Simulation summary

When the 2p core orbital of manganese in BiMnVO₅ (P-1) (reference: ferromagnetic MnP, in space group 62) is calculated with r2SCAN, the initial-state contribution to the binding energy shift is -2.04 eV.
We ran r2SCAN on the Cu 2p core level of CuO (P42/mmc) (reference: copper, in space group 225) (remark: Divalent Cu's line probably comes out about 2 eV too low, so even the shift's sign may be wrong) and found that its initial-state contribution to the binding energy shift is 0.32 eV.